Simulation summary

Formula, Space group, Theory, Result
ScMgRbO₃, Cmcm, r2SCAN + SOC, SOC-induced valence-band spin splitting 0.00 meV; valence-band spin-splitting coefficient α 0.00 eV Å; conduction-electron spin splitting 0.00 meV; coefficient α of the linear-in-k spin splitting in the conduction band 0.00 eV Å
CsNaO, P4/nmm, r2SCAN + SOC, SOC-induced valence-band spin splitting 0.00 meV; valence-band spin-splitting coefficient α 0.00 eV Å; conduction-electron spin splitting 0.00 meV; coefficient α of the linear-in-k spin splitting in the conduction band 0.00 eV Å
potassium aluminum molybdate, P-3m1, r2SCAN + SOC, SOC-induced valence-band spin splitting 0.00 meV; valence-band spin-splitting coefficient α 0.00 eV Å; conduction-electron spin splitting 0.00 meV; coefficient α of the linear-in-k spin splitting in the conduction band 0.00 eV Å
WThBaN₄, P2₁/m, r2SCAN + SOC, SOC-induced valence-band spin splitting 0.00 meV; valence-band spin-splitting coefficient α 0.00 eV Å; conduction-electron spin splitting 0.00 meV; coefficient α of the linear-in-k spin splitting in the conduction band 0.00 eV Å
TaSr₂Rb₃O₆, C2/m, r2SCAN + SOC, SOC-induced valence-band spin splitting 0.00 meV; valence-band spin-splitting coefficient α 0.00 eV Å; conduction-electron spin splitting 0.00 meV; coefficient α of the linear-in-k spin splitting in the conduction band 0.00 eV Å
Sc₂YNa₃S₆, C2/m, r2SCAN + SOC, SOC-induced valence-band spin splitting 0.00 meV; valence-band spin-splitting coefficient α 0.00 eV Å; conduction-electron spin splitting 0.00 meV; coefficient α of the linear-in-k spin splitting in the conduction band 0.00 eV Å
Ca5SnS6, C2/m, r2SCAN + SOC, SOC-induced valence-band spin splitting 0.00 meV; valence-band spin-splitting coefficient α 0.00 eV Å; conduction-electron spin splitting 0.00 meV; coefficient α of the linear-in-k spin splitting in the conduction band 0.00 eV Å
langbeinite-type K₂Zn₂S₃O₁₂, -, r2SCAN + SOC, SOC-induced valence-band spin splitting 4 meV; conduction-electron spin splitting 0.00 meV
AlCdAgF₆, P-31c, r2SCAN + SOC, SOC-induced valence-band spin splitting 0.00 meV; valence-band spin-splitting coefficient α 0.00 eV Å; conduction-electron spin splitting 0.00 meV; coefficient α of the linear-in-k spin splitting in the conduction band 0.00 eV Å
Be(OH)2, P41212, r2SCAN + SOC, SOC-induced valence-band spin splitting 6 meV; conduction-electron spin splitting 0.00 meV
YNaP₂S₆, P-1, r2SCAN + SOC, SOC-induced valence-band spin splitting 0.00 meV; valence-band spin-splitting coefficient α 0.00 eV Å; conduction-electron spin splitting 0.00 meV; coefficient α of the linear-in-k spin splitting in the conduction band 0.00 eV Å
BiKCl₄, C2/c, r2SCAN + SOC, SOC-induced valence-band spin splitting 0.00 meV; valence-band spin-splitting coefficient α 0.00 eV Å; conduction-electron spin splitting 0.00 meV; coefficient α of the linear-in-k spin splitting in the conduction band 0.00 eV Å
Na5P3O10, C2/c, r2SCAN + SOC, SOC-induced valence-band spin splitting 0.00 meV; valence-band spin-splitting coefficient α 0.00 eV Å; conduction-electron spin splitting 0.00 meV; coefficient α of the linear-in-k spin splitting in the conduction band 0.00 eV Å
Ta₉Pb₁₂O₂₀F₂₉, I4/m, r2SCAN + SOC, SOC-induced valence-band spin splitting 0.00 meV; valence-band spin-splitting coefficient α 0.00 eV Å; conduction-electron spin splitting 0.00 meV; coefficient α of the linear-in-k spin splitting in the conduction band 0.00 eV Å
lithium tungstate, R-3, r2SCAN + SOC, SOC-induced valence-band spin splitting 0.00 meV; valence-band spin-splitting coefficient α 0.00 eV Å; conduction-electron spin splitting 0.00 meV; coefficient α of the linear-in-k spin splitting in the conduction band 0.00 eV Å
SbI₂Cl, Imm2, r2SCAN + SOC, SOC-induced valence-band spin splitting 150 meV; conduction-electron spin splitting 0.00 meV
InSb₃Te₆, P2₁/m, r2SCAN + SOC, SOC-induced valence-band spin splitting 0.00 meV; valence-band spin-splitting coefficient α 0.00 eV Å; conduction-electron spin splitting 0.00 meV; coefficient α of the linear-in-k spin splitting in the conduction band 0.00 eV Å
CuSr₂O₂Cl, R-3m, r2SCAN + SOC, SOC-induced valence-band spin splitting 0.00 meV; valence-band spin-splitting coefficient α 0.00 eV Å; conduction-electron spin splitting 0.00 meV; coefficient α of the linear-in-k spin splitting in the conduction band 0.00 eV Å
C₇H₉BO₃, P2₁/c, r2SCAN + SOC, SOC-induced valence-band spin splitting 0.00 meV; valence-band spin-splitting coefficient α 0.00 eV Å; conduction-electron spin splitting 0.00 meV; coefficient α of the linear-in-k spin splitting in the conduction band 0.00 eV Å
BaLi₂SiS₄, I-42m, r2SCAN + SOC, SOC-induced valence-band spin splitting 0.00 meV; conduction-electron spin splitting 0.00 meV
BiAg₂RbBr₆, R3, r2SCAN + SOC, SOC-induced valence-band spin splitting 0.00 meV; valence-band spin-splitting coefficient α 0.07 eV Å; conduction-electron spin splitting 39 meV; coefficient α of the linear-in-k spin splitting in the conduction band 0.26 eV Å
Y2Ti4O11, C2/c, r2SCAN + SOC, SOC-induced valence-band spin splitting 0.00 meV; valence-band spin-splitting coefficient α 0.00 eV Å; conduction-electron spin splitting 0.00 meV; coefficient α of the linear-in-k spin splitting in the conduction band 0.00 eV Å
NH₄VO₂(SO₄)·3H₂O, P2₁, r2SCAN + SOC, SOC-induced valence-band spin splitting 2 meV; conduction-electron spin splitting 0.00 meV
Au₂BaF₈, I422, r2SCAN + SOC, SOC-induced valence-band spin splitting 0.00 meV; conduction-electron spin splitting 0.00 meV
Li2Nb4O11, C2/m, r2SCAN + SOC, SOC-induced valence-band spin splitting 0.00 meV; valence-band spin-splitting coefficient α 0.00 eV Å; conduction-electron spin splitting 0.00 meV; coefficient α of the linear-in-k spin splitting in the conduction band 0.00 eV Å
SnRh₃Na₃O₈, R-3m, r2SCAN + SOC, SOC-induced valence-band spin splitting 0.00 meV; valence-band spin-splitting coefficient α 0.00 eV Å; conduction-electron spin splitting 0.00 meV; coefficient α of the linear-in-k spin splitting in the conduction band 0.00 eV Å
NbInF₆, Fm-3m, r2SCAN + SOC, SOC-induced valence-band spin splitting 0.00 meV; valence-band spin-splitting coefficient α 0.00 eV Å; conduction-band split-off energy 0.13 eV; conduction-electron spin splitting 0.00 meV; coefficient α of the linear-in-k spin splitting in the conduction band 0.00 eV Å
olivine-type lithium tetrachlorozincate, -, r2SCAN + SOC, SOC-induced valence-band spin splitting 0.00 meV; valence-band spin-splitting coefficient α 0.00 eV Å; conduction-electron spin splitting 0.00 meV; coefficient α of the linear-in-k spin splitting in the conduction band 0.00 eV Å
Ba₂BO₃Br, P-3m1, r2SCAN + SOC, SOC-induced valence-band spin splitting 0.00 meV; valence-band spin-splitting coefficient α 0.00 eV Å; conduction-electron spin splitting 0.00 meV; coefficient α of the linear-in-k spin splitting in the conduction band 0.00 eV Å
lutetium oxyiodide, P4/nmm, r2SCAN + SOC, SOC-induced valence-band spin splitting 0.00 meV; valence-band spin-splitting coefficient α 0.00 eV Å; conduction-electron spin splitting 0.00 meV; coefficient α of the linear-in-k spin splitting in the conduction band 0.00 eV Å
C₁₈H₁₀Cd₂N₄O₁₂, C2/m, r2SCAN + SOC, SOC-induced valence-band spin splitting 0.00 meV; valence-band spin-splitting coefficient α 0.00 eV Å; conduction-electron spin splitting 0.00 meV; coefficient α of the linear-in-k spin splitting in the conduction band 0.00 eV Å
CdC10N2H8I2, Cmmm, r2SCAN + SOC, SOC-induced valence-band spin splitting 0.00 meV; valence-band spin-splitting coefficient α 0.00 eV Å; conduction-electron spin splitting 0.00 meV; coefficient α of the linear-in-k spin splitting in the conduction band 0.00 eV Å